Calculated properties

With r2SCAN+rVV10, we obtain for Cs2SeBr4Cl2 in I4/mmm (for T = 300 K) a frequency below which phonons contribute 50% of κL in 100 nm grains of 36 cm-1 and a frequency below which phonons contribute 90% of κL in 100 nm grains of 251 cm-1.
With r2SCAN+rVV10, we obtain for Ba2YAlS5 in Cmc2_1 (for T = 300 K) a frequency below which phonons contribute 50% of κL in 100 nm grains of 60 cm-1 and a frequency below which phonons contribute 90% of κL in 100 nm grains of 181 cm-1.
Calculations on Ba3Sc2TeO9 in P6_3mc (for T = 600 K) with r²SCAN yield a frequency below which phonons contribute 50% of κL in 100 nm grains of 62 cm-1 and a frequency below which phonons contribute 90% of κL in 100 nm grains of 346 cm-1.
With r2SCAN+U, we obtain for CuNi9O10 in P-1 (for T = 600 K) a frequency below which phonons contribute 50% of κL in 100 nm grains of 114 cm-1 and a frequency below which phonons contribute 90% of κL in 100 nm grains of 249 cm-1.
Calculations on AgF3 in Pnma (for T = 300 K) with r²SCAN yield a frequency below which phonons contribute 50% of κL in 100 nm grains of 88 cm-1 and a frequency below which phonons contribute 90% of κL in 100 nm grains of 449 cm-1.
With r²SCAN, we obtain for CdSnGeAsP in P1 (for T = 300 K) a frequency below which phonons contribute 50% of κL in 100 nm grains of 54 cm-1 and a frequency below which phonons contribute 90% of κL in 100 nm grains of 106 cm-1.
With r2SCAN+rVV10, we obtain for PtSeS in C2/m (for T = 300 K) a frequency below which phonons contribute 50% of κL in 100 nm grains of 80 cm-1 and a frequency below which phonons contribute 90% of κL in 100 nm grains of 141 cm-1.
Calculations on AgPt2Se3 in P-3m1 (for T = 300 K) with r²SCAN yield a frequency below which phonons contribute 50% of κL in 100 nm grains of 42 cm-1 and a frequency below which phonons contribute 90% of κL in 100 nm grains of 155 cm-1.